Computed values

| formula | symmetry | case | method | maximum spin magnetic moment on a single atom [Bohr magnetons] |
|---|---|---|---|---|
| CdMn$_2$SnO$_6$ | R3 | - | HSE | 4.338 |
| HfVI6 | C2/m | +1.5% biaxial strain in the (0001) plane, other dimensions held | HSEsol | 2.701 |